When alpha-tantalum hemicarbide (-3.6% equibiaxial strain in (0001), other strain components zero) is calculated with r²SCAN, the density of states within about 0.2 eV of the Fermi level is 0.211 states/eV per atom, the Drude plasma energy (mean over directions) is 4.047 eV, the Drude plasma energy (in the basal plane) is 3.996 eV, the Drude plasma energy (along c) is 4.147 eV, the resistivity times mean free path, ρλ (mean over directions) is 20.38 10⁻¹⁶ Ω m² and the resistivity times mean free path, ρλ (in the basal plane) is 20.71 10⁻¹⁶ Ω m².